| crystal | space group | method | remark | p-type pinning energy E_pin(p) − E_VBM [eV] | n-type pinning energy below the conduction band minimum [eV] |
|---|---|---|---|---|---|
| Aurivillius-phase Bi2W2O9 | Pbcn | r2SCAN with HSE06 band edges | only lower bounds | 1.46 | 0.19 |